1. tetragonal Sc$_2$Ti$_2$GeSi (P4mm): r²SCAN total magnetic moment per atom 0.00 μ_B/atom
2. triclinic CoTe$_7$Se$_8$O$_{32}$ (P1): r²SCAN total magnetic moment per atom 0.00 μ_B/atom
3. cubic AuCr$_2$Te$_4$ (Fd-3m): r2SCAN+rVV10 total magnetic moment per atom 0.81 μ_B/atom
4. cubic V$_6$PtSb (Pm-3): r²SCAN total magnetic moment per atom 0.00 μ_B/atom
5. Y2FeNiSi4 (Amm2): r²SCAN total magnetic moment per atom 0.00 μ_B/atom
6. cubic Fe$_2$PtGa (F-43m): r²SCAN total magnetic moment per atom 1.39 μ_B/atom
7. tetragonal WFeAl (I4mm): r²SCAN total magnetic moment per atom 0.00 μ_B/atom
8. rhombohedral Y$_3$Co$_7$Al$_2$ (R-3m): r²SCAN total magnetic moment per atom 0.00 μ_B/atom
9. monoclinic DyClF$_2$ (P2$_1$/m): optB86b-vdW (remark: 4f moments left out) total magnetic moment per atom 0.00 μ_B/atom
10. orthorhombic CsPO$_2$F$_2$ (Pnma): r²SCAN total magnetic moment per atom 0.00 μ_B/atom
11. tetragonal MgFeIr$_6$ (P4/mmm): r²SCAN total magnetic moment per atom 0.00 μ_B/atom
12. inverse spinel Fe$_3$O$_4$: r2SCANh total magnetic moment per atom 0.57 μ_B/atom; vs experimental value: saturation moment per atom 0.583 μB (magnetite, saturation moment per formula unit)
13. orthorhombic Mn$_3$Co$_5$ (Pmm2): GGA-PBEsol total magnetic moment per atom 0.22 μ_B/atom
14. orthorhombic Ba$_4$Pt (Cmce): r2SCAN+rVV10 total magnetic moment per atom 0.06 μ_B/atom
15. cubic WFeSi (F-43m): GGA-PBEsol total magnetic moment per atom 0.00 μ_B/atom
16. tetragonal Mn$_4$Fe$_3$CoAl$_4$ (I4mm): GGA-PBEsol total magnetic moment per atom 0.59 μ_B/atom